DFT (r2SCAN) gives cubic Ag$_3$(SeO$_4$)F (P$\bar{4}$3m) (remark: signs depend on the cell's orientation) an ions' part of the Pockels coefficient (r41) of -1.74 pm/V.

DFT (r2SCAN) predicts that SrLa5F17 (P1) (remark: signs depend on the cell's orientation) has an ions' part of the Pockels coefficient (r23) of -0.87 pm/V, an ions' part of the Pockels coefficient (r41) of 0.44 pm/V, an ions' part of the Pockels coefficient (r42) of -0.27 pm/V, an ions' part of the Pockels coefficient (r51) of -0.38 pm/V, an ions' part of the Pockels coefficient (r43) of 0.19 pm/V and an ions' part of the Pockels coefficient (r32) of -0.20 pm/V.